DFT results

| compound | symmetry | theory | reflectance at 450 nm [%] | reflectance at 550 nm [%] | reflectance at 633 nm [%] | reflectance at 650 nm [%] |
|---|---|---|---|---|---|---|
| TaAl14 | #136 | DFT (r2SCAN) | 78 | 77 | 77 | 78 |